Task: estimate the MACE-MPA-0 (machine-learned potential) result for cubic Hf2MoAu (Fm-3m).
Answer: cell volume V (16 atoms) 293.9 Å³ and volume per atom 18.37 Å³

Q: What does r2SCAN meta-GGA give for orthorhombic Ba2PdGa3 (Fmmm)?
A: The volume of the conventional unit cell (48 atoms) is 1350 Å³.

Q: What does PBE0 give for cubic NaTl2InF6 (Fm-3m)?
A: The volume of the conventional unit cell is 672.4 Å³, the number of atoms in the cell is 40 and the volume per atom is 16.81 Å³.

Task: estimate the DFT (PBEsol) result for rhombohedral NaTlTe2 (R-3m).
Answer: cell volume (hexagonal axes) 368.0 Å³ and number of formula units Z 3

Q: What does r2SCAN meta-GGA give for Ba3Nb2O5S2 (I4/mmm)?
A: The volume of the conventional unit cell (24 atoms) is 420.7 Å³.

Task: estimate the r2SCAN meta-GGA result for ZrRhAl (P-62m).
Answer: unit-cell volume 154.3 Å³, number of atoms in the cell 9 and volume per atom 17.15 Å³

Q: What does PET-OMat-S (machine-learned potential) give for B2 IrAl?
A: The volume of the unit cell (2 atoms) is 27.39 Å³ and the volume per atom is 13.69 Å³.

Q: What does r2SCAN meta-GGA give for tetragonal Fe3Al (triiron aluminide) (P4/mmm)?
A: The cell volume V (Z = 1) is 48.84 Å³.